At the r2SCAN with HSE06 band edges level, an O_i center in tetragonal dysprosium niobate shows a ZPL energy for electron capture by the 0 charge state of 2.79 eV and a classical nonradiative multiphonon (NMP) barrier for electron capture in charge state 0 of 0.01 eV.

At the r2SCAN+U+rVV10 level, Mn3VBr8 in R-3m shows a V quadrupolar coupling magnitude of 0.136 MHz and a highest nuclear quadrupole resonance frequency of vanadium of 0.029 MHz.